{"compound": "rhombohedral Hf₃Si₄C₇", "space_group": "R3m", "method": "DFT (PBEsol)", "remark": "doubtful", "electron band mass [m_0]": 0.58}
{"compound": "hexagonal Bi₂Ge₃O₉", "space_group": "P6₃/m", "system": "Sc substituting for Bi, 1 out of 4", "method": "DFT (LDA)", "remark": "doubtful: it includes the strain energy of another functional's geometry", "energy of substitution [eV]": -5.58}
{"compound": "monoclinic Ta₄BS₅", "space_group": "C2/m", "method": "DFT (r2SCAN)", "unscreened plasma frequency [eV]": 2.47, "root-mean-square Fermi velocity [×10⁵ m/s]": 4.42, "product of resistivity and mean free path [×10⁻¹⁶ Ω m²]": 41.4, "lowest Drude plasma frequency [eV]": 0.78, "ħω_p (max) [eV]": 3.93, "ρλ along the most favorable axis [×10⁻¹⁶ Ω m²]": 18.7}
{"compound": "hexagonal ZnO(0001)A/rhombohedral Al₄C₃(0001)", "method": "r2SCAN+rVV10", "work of interfacial separation [J m⁻²]": 2.44, "minimum interfacial distance [angstrom]": 1.93, "interfacial dipole [eV]": 0.00521}